LDA gives WTa in Fd-3m a unit cell volume of 257.9 Å³ and a number of atoms in the cell of 16.

PET-MAD-S 1.6+D3(BJ) (machine-learned potential) gives ScInAlN3 in P21 a volume of the conventional unit cell of 157.4 Å³, a number of formula units Z of 2 and a volume per atom of 13.11 Å³.

HSE06 gives Sc2W3O12 in Pbcn a volume of the unit cell of 1267 Å³ and a number of atoms in the cell of 68.

LAK predicts that HfZr2O in Cmmm has a unit cell volume of 145.7 Å³ and a number of atoms in the cell of 8.

rMS-RPBEl gives Ga2Al3N5 in R3m a unit cell volume (hexagonal axes) of 330.0 Å³ and a number of formula units Z of 3.

r2SCAN gives MoAlSi in P3212 a volume of the unit cell of 127.4 Å³ and a number of formula units Z of 3.

MACE-MPA-0 (machine-learned potential) predicts that NaFeI4 in I-4 (remark: not the ground state; doubtful: it relaxed to a cell whose proportions differ from the given one's by over 8%) has a cell volume V of 575.5 Å³ and a number of formula units Z of 2.

PET-OMAD-S (machine-learned potential) gives CsGaP in Immm a unit cell volume of 378.4 Å³ and a number of formula units Z of 4.

PET-OMAD-S (machine-learned potential) predicts that Nb3Si2 in P4/mbm has a volume of the unit cell (Z = 2) of 155.9 Å³ and a volume per atom of 15.59 Å³.

HSE06 predicts that AgSn in P21/m has a unit-cell volume (4 atoms) of 88.30 Å³ and a volume per atom of 22.08 Å³.

PBE gives WGeSi in I4mm a volume of the conventional unit cell of 87.11 Å³ and a number of atoms in the cell of 6.

r2SCAN gives Rb2Pd3S4 in Fddd a cell volume V (72 atoms) of 1799 Å³.

PET-OMat-S (machine-learned potential) gives Nb2CoGaS2 in Pm a volume of the conventional unit cell (6 atoms) of 93.67 Å³ and a volume per atom of 15.61 Å³.

LDA predicts that Sc2AlN3 in P2/m has a conventional cell volume (Z = 2) of 120.3 Å³.

PET-OMat-S (machine-learned potential) gives β-SrSi2 a cell volume V (Z = 4) of 276.5 Å³.

HSE06 predicts that Zr3Sn in Pm-3m has a unit cell volume (Z = 1) of 88.68 Å³.

r2SCAN+U+rVV10 predicts that Cs2AgMoCl6 in R3 has a volume of the unit cell (hexagonal axes) of 2558 Å³, a number of atoms in the cell of 90 and a volume per atom of 28.42 Å³.

r2SCAN predicts that Cr2TeSe in P-6m2 has a unit-cell volume (4 atoms) of 86.00 Å³.

MACE-MPA-0 (machine-learned potential) predicts that Ti2FePtN in Cmmm has a unit cell volume (10 atoms) of 126.0 Å³.

PET-MAD-S 1.6 (machine-learned potential) predicts that YScAuAg in P4mm has a volume of the unit cell (4 atoms) of 86.36 Å³.

PBEsol predicts that V2P in Pmmn has a unit cell volume of 73.92 Å³, a number of atoms in the cell of 6 and a volume per atom of 12.32 Å³.

PBEsol+U gives Ag2TiF6 in P-31m a unit cell volume of 128.9 Å³, a number of atoms in the cell of 9 and a volume per atom of 14.32 Å³.

r2SCAN predicts that BaAuSn2Ge in I4mm has a cell volume (10 atoms) of 264.1 Å³ and a volume per atom of 26.41 Å³.

MACE-MPA-0 (machine-learned potential) predicts that Nb3Co in Pm-3n has a unit cell volume (8 atoms) of 129.8 Å³.

PBE gives Ga3NPAs in P3m1 a cell volume V of 112.0 Å³ and a number of formula units Z of 1.

OFR2 gives K2SO3 in P-3m1 a conventional cell volume (12 atoms) of 208.5 Å³.

PBEsol gives CdHgSSe in Pmm2 a unit cell volume of 107.4 Å³ and a number of formula units Z of 1.

r2SCAN gives Au3VS2Te2 in Cmm2 a unit cell volume of 437.4 Å³, a number of formula units Z of 2 and a volume per atom of 27.34 Å³.

r2SCAN gives hunchunite (Au2Pb) a cell volume of 521.8 Å³ and a number of formula units Z of 8.

rVV10 predicts that Sn2PtS2Se4 in P3m1 has a unit cell volume of 215.9 Å³ and a number of atoms in the cell of 9.

SOGGA gives AgCuAlInTe4 in I-4 a volume of the conventional unit cell of 469.8 Å³ and a number of atoms in the cell of 16.

PET-MAD-S 1.6 (machine-learned potential) predicts that CsIrS2 in R-3m has a volume of the conventional unit cell (hexagonal axes, Z = 3) of 269.6 Å³.